We ran r2SCAN on the Sc-Ru-Al compound Sc2RuAl3 [P63/mmc, #194] (remark: without LO-TO splitting) and found that its highest-frequency Γ mode without LO–TO splitting is 477 1/cm.

When the (001) surface plane of potassium samarium fluoride KSmF4 [Pnma, #62] (terminated by K over F) is calculated with r2SCAN, the γ_surf is 0.5 J/m2.

We ran r2SCAN+rVV10 on N2H3I3 [P21/m, #11] and found that its electron effective mass along [010] is 0.42 mₑ, its electron effective mass m* along a direction tilted 22° from the reciprocal axis a* is 0.75 mₑ and its effective electron mass at 15° to the [10−1] direction is 1.2 mₑ.

We ran MS1 on the ruthenium platinum oxide RuPtO4 [Cmmm, #65] (+2.4% equibiaxial strain in (001), other strain components zero) and found that its DOS within ~0.2 eV of EF is 0.581 states/eV per atom, its elastic strain energy is 18.80 meV per atom and its average in-plane normal stress (+ tensile, − compressive) is 11.68 GPa.

We ran SOGGA on the vanadium chromium germanide V3Cr3Ge2 [Pmm2, #25] (applied [010]–[001] shear of +3%) and found that its DOS within ~0.2 eV of EF is 0.484 states/eV per atom.

We ran r2SCAN on the Mg-Zn-Sn compound Mg5Zn4Sn [P4/mmm, #123] and found that its N(EF) with SOC is 0.38 per eV per atom.

When Y2CTe [P63/mmc, #194] is calculated with r2SCAN (remark: metallic, and in good metals electrons carry most of the heat), the Pugh ratio (K/G) is 1.50, the longitudinal sound velocity is 5.44 km s⁻¹, the transverse sound velocity is 3.23 km s⁻¹, the average elastic wave velocity vm is 3.58 km s⁻¹, the θ_Debye is 378 K and the minimum lattice contribution to the thermal conductivity is 0.83 W/m·K.

We ran r2SCAN+U on the copper chromium oxide CuCr2O5 [C2/c, #15] and found that its valence band edge splitting ΔEv between spin channels is 0.56 eV and its opposite-spin conduction band edge above the CBM is 2.22 eV.